Computed values

[r²SCAN] Sr2Cr3As2O2 [No. 139], (118)-oriented surface, outermost layer a half layer of Cr, subsurface Sr: surface formation energy = 1.15 J/m²
[LDA] PdSeI2 [No. 2], (110)-oriented surface, film thickness 10.7 Å (remark: doubtful: it includes the strain energy of another functional's geometry): surface formation energy = 0.28 J/m²
[r²SCAN] BaNi2P8 [No. 139], (211)-oriented surface, NM calculation (remark: perhaps lowered by a distortion): surface formation energy = 0.29 J/m²
[LDA] BaSr4Ca8 [No. 12], (100)-oriented surface, film thickness 12.6 Å (remark: doubtful: it includes the strain energy of another functional's geometry): surface formation energy = 0.75 J/m²